## triclinic Al6TaV3O16 (space group P-1, triclinic)
a learned potential, quasi-harmonic to first order, at constant pressure, without any electrons' part, on a structure that the potential relaxed and DFT didn't results
Cp at 300 K (MLIP): 442 J/(mol K)

## orthorhombic zinc tetraborate (ZnB4O7) (space group Cmcm, orthorhombic)
a learned potential, quasi-harmonic to first order, at constant pressure, without any electrons' part, on a structure that the potential relaxed and DFT didn't results
Cp at 300 K (MLIP): 149 J/(mol K)